{"formula": "PdCu4Ag", "sg": "F-43m, cubic", "xc": "GGA-PBEsol", "unit cell volume (Z = 4) [Å³]": 311.0, "volume per atom [Å³]": 12.96}
{"formula": "Ba2IrO4", "sg": "P4/mmm, tetragonal", "xc": "GGA-PBEsol", "unit cell volume (Z = 1) [Å³]": 129.2}